Computed values

At the DFT-r2SCAN level, DyNi10Si2 [P4/nmm] shows a C<sub>11</sub> of 310 GPa, a C<sub>12</sub> of 98.6 GPa, a C<sub>13</sub> of 136 GPa, a C<sub>33</sub> of 326 GPa, a C<sub>44</sub> of 72.3 GPa and a C<sub>66</sub> of 82.9 GPa.
According to DFT-r2SCAN, the Sc-Ru-Pt compound Sc<sub>4</sub>RuPt<sub>3</sub> [I4/mmm, #139] has a C<sub>11</sub> of 220 GPa, a C<sub>12</sub> of 106 GPa, a C<sub>13</sub> of 129 GPa, a C<sub>33</sub> of 201 GPa, a C<sub>44</sub> of 61.2 GPa and a C<sub>66</sub> of 53.5 GPa.
At the r2SCAN+rVV10 level, C9H15ClN2O3 [P21] shows a C<sub>11</sub> of 21.3 GPa, a C<sub>12</sub> of 14.8 GPa, a C<sub>13</sub> of 12.7 GPa, a C<sub>22</sub> of 15.4 GPa, a C<sub>23</sub> of 11.2 GPa and a C<sub>33</sub> of 37.6 GPa.
At the r2SCAN+rVV10 level, Ca<sub>2</sub>MgSb<sub>2</sub> (calcium magnesium antimonide) [Cmc2<sub>1</sub>, #36] shows a C<sub>11</sub> of 96.1 GPa, a C<sub>12</sub> of 32.2 GPa, a C<sub>13</sub> of 27.2 GPa, a C<sub>22</sub> of 71.5 GPa, a C<sub>23</sub> of 23.2 GPa and a C<sub>33</sub> of 32.3 GPa.
At the DFT-r2SCAN level, Zr<sub>3</sub>NiPt<sub>2</sub>Ga<sub>2</sub>Al [Amm2, #38] shows a C<sub>11</sub> of 222 GPa, a C<sub>12</sub> of 129 GPa, a C<sub>13</sub> of 132 GPa, a C<sub>22</sub> of 267 GPa, a C<sub>23</sub> of 95.7 GPa and a C<sub>33</sub> of 264 GPa.
According to DFT-r2SCAN, Y3CP [Cmcm] has a C<sub>44</sub> of 47.1 GPa, a C<sub>55</sub> of 63.7 GPa and a C<sub>66</sub> of 74.2 GPa.
According to r2SCAN+U, Ca<sub>3</sub>Mn<sub>2</sub>Si<sub>3</sub>O<sub>12</sub> [I4<sub>1</sub>/a, #88] has a C<sub>16</sub> of -2.2 GPa.
At the DFT-r2SCAN level, the Sr-Au-Al compound SrAu<sub>2</sub>Al<sub>3</sub> [C2/m, #12] shows a C<sub>11</sub> of 150 GPa, a C<sub>12</sub> of 60.0 GPa, a C<sub>13</sub> of 51.5 GPa, a C<sub>22</sub> of 146 GPa, a C<sub>23</sub> of 64.4 GPa and a C<sub>33</sub> of 126 GPa.
At the DFT-r2SCAN level, Hf<sub>2</sub>AlGe (hafnium aluminum germanide) [P2<sub>1</sub>/m, #11] shows a C<sub>46</sub> of 30.4 GPa.
According to r2SCAN+U, BiFeSc<sub>2</sub>O<sub>6</sub> (bismuth iron scandium oxide) [R3, #146] has a C<sub>11</sub> of 286 GPa, a C<sub>12</sub> of 147 GPa, a C<sub>13</sub> of 114 GPa, a C<sub>33</sub> of 215 GPa, a C<sub>44</sub> of 69.0 GPa and a C<sub>14</sub> of 3.7 GPa.
At the DFT-r2SCAN level, YBi2WO8 [Cmmm] shows a C<sub>11</sub> of 274 GPa, a C<sub>12</sub> of 17.8 GPa, a C<sub>13</sub> of 75.9 GPa, a C<sub>22</sub> of 287 GPa, a C<sub>23</sub> of 135 GPa and a C<sub>33</sub> of 292 GPa.
At the DFT-r2SCAN level, K<sub>2</sub>TeO<sub>3</sub> [P-3, #147] shows a C<sub>11</sub> of 55.8 GPa, a C<sub>12</sub> of 23.9 GPa, a C<sub>13</sub> of 12.1 GPa, a C<sub>33</sub> of 43.3 GPa, a C<sub>44</sub> of 12.7 GPa and a C<sub>14</sub> of -1.5 GPa.
According to DFT-r2SCAN, the Y-Pt-Zn compound Y<sub>3</sub>PtZn<sub>2</sub> [P-3m1, #164] has a C<sub>11</sub> of 139 GPa, a C<sub>12</sub> of 60.6 GPa, a C<sub>13</sub> of 50.7 GPa, a C<sub>33</sub> of 141 GPa, a C<sub>44</sub> of 36.4 GPa and a C<sub>14</sub> of 5.9 GPa.
According to DFT-r2SCAN, the Ta-W compound Ta<sub>10</sub>W [C2/m, #12] has a C<sub>11</sub> of 310 GPa, a C<sub>12</sub> of 163 GPa, a C<sub>13</sub> of 160 GPa, a C<sub>22</sub> of 309 GPa, a C<sub>23</sub> of 160 GPa and a C<sub>33</sub> of 311 GPa.
At the DFT-r2SCAN level, Zr6P2O [C2/m] shows a C<sub>44</sub> of 98.8 GPa, a C<sub>55</sub> of 84.2 GPa, a C<sub>66</sub> of 93.4 GPa, a C<sub>15</sub> of -4.6 GPa, a C<sub>25</sub> of 6.6 GPa and a C<sub>35</sub> of -13.5 GPa.
According to r2SCAN+U, KNiH9C2O10 [P-1] has a C<sub>45</sub> of 1.2 GPa, a C<sub>46</sub> of 9.2 GPa and a C<sub>56</sub> of -0.6 GPa.
At the DFT-r2SCAN level, the Y-Ru compound Y<sub>3</sub>Ru [Pnma, #62] shows a C<sub>11</sub> of 102 GPa, a C<sub>12</sub> of 46.5 GPa, a C<sub>13</sub> of 52.0 GPa, a C<sub>22</sub> of 92.5 GPa, a C<sub>23</sub> of 37.5 GPa and a C<sub>33</sub> of 95.7 GPa.
According to DFT-r2SCAN, InRh<sub>4</sub>Se<sub>8</sub> (indium rhodium selenide) [F-43m, #216] has a C<sub>11</sub> of 78.8 GPa, a C<sub>12</sub> of 58.0 GPa and a C<sub>44</sub> of 14.6 GPa.
At the DFT-r2SCAN level, the Ca-Pd-Sn compound Ca<sub>2</sub>Pd<sub>2</sub>Sn [C2/c, #15] shows a C<sub>44</sub> of 21.7 GPa, a C<sub>55</sub> of 29.5 GPa, a C<sub>66</sub> of 27.3 GPa, a C<sub>15</sub> of -10.8 GPa, a C<sub>25</sub> of 2.0 GPa and a C<sub>35</sub> of -6.2 GPa.
According to DFT-r2SCAN, Ta3Mo13 [Amm2] has a C<sub>44</sub> of 96.7 GPa, a C<sub>55</sub> of 157 GPa and a C<sub>66</sub> of 95.3 GPa.
According to DFT-r2SCAN, IrGaSn3 [C2/m] has a C<sub>44</sub> of 32.7 GPa, a C<sub>55</sub> of 47.7 GPa, a C<sub>66</sub> of 29.0 GPa, a C<sub>15</sub> of 4.1 GPa, a C<sub>25</sub> of 0.1 GPa and a C<sub>35</sub> of -4.2 GPa.
According to DFT-r2SCAN, ScHf<sub>4</sub>N<sub>4</sub> (scandium hafnium nitride) [I4/m, #87] has a C<sub>11</sub> of 388 GPa, a C<sub>12</sub> of 136 GPa, a C<sub>13</sub> of 118 GPa, a C<sub>33</sub> of 485 GPa, a C<sub>44</sub> of 131 GPa and a C<sub>66</sub> of 141 GPa.
According to r2SCAN+rVV10, Ba<sub>4</sub>PdP<sub>2</sub> (barium palladium phosphide) [I-42d, #122] has a C<sub>11</sub> of 72.3 GPa, a C<sub>12</sub> of 16.0 GPa, a C<sub>13</sub> of 15.9 GPa, a C<sub>33</sub> of 66.7 GPa, a C<sub>44</sub> of 15.6 GPa and a C<sub>66</sub> of 13.6 GPa.
At the r2SCAN+rVV10 level, C<sub>9</sub>H<sub>10</sub>N<sub>4</sub>S<sub>2</sub> [P-1, #2] shows a C<sub>44</sub> of 9.5 GPa, a C<sub>55</sub> of 4.2 GPa, a C<sub>66</sub> of 6.4 GPa, a C<sub>14</sub> of 0.1 GPa, a C<sub>15</sub> of 2.2 GPa and a C<sub>16</sub> of -0.6 GPa.